Computed values

We ran r²SCAN on Mg5SiAs2 in R-3m, no. 166 and found that its unit cell volume (hexagonal axes, 24 atoms) is 508.8 Å³ and its volume per atom is 21.20 Å³.
When LuOF in Imma, no. 74 is calculated with r²SCAN, the unit cell volume is 197.5 Å³, the number of formula units Z is 4 and the volume per atom is 16.46 Å³.
We ran GFN1-xTB (tight binding) on TaSi4GeC4 in Cm, no. 8 and found that its unit cell volume (Z = 2) is 268.5 Å³.
We ran DFT-LDA on ScAgGe in P-62m, no. 189 and found that its unit cell volume (Z = 3) is 155.7 Å³.
When alpha-Ti in P63/mmc, no. 194 is calculated with vdW-DF2, the unit cell volume (2 atoms) is 36.13 Å³.
We ran GGA-PBEsol on SrCaNb2O6 in R3, no. 146 and found that its unit cell volume (hexagonal axes) is 403.8 Å³, its number of formula units Z is 3 and its volume per atom is 13.46 Å³.
We ran rVV10 on TiSTe in P-3m1, no. 164 and found that its unit cell volume (6 atoms) is 140.0 Å³.
When IrPtCuAl in Pmmm, no. 47 is calculated with GGA-PBEsol, the unit cell volume (Z = 1) is 53.19 Å³.